Simulation summary

## cubic Ca$_{4}$SeS$_{3}$ (space group Pm$\bar{3}$m)
DFT (r2SCAN) results
conventional cell volume: 191.0 Å³
number of atoms in the cell: 8
volume per atom: 23.87 Å³

## tetragonal Cd$_{3}$Sn$_{2}$SeTe$_{4}$ (space group I4mm)
r2SCAN+SOC results
conventional cell volume: 576.3 Å³
number of formula units Z: 2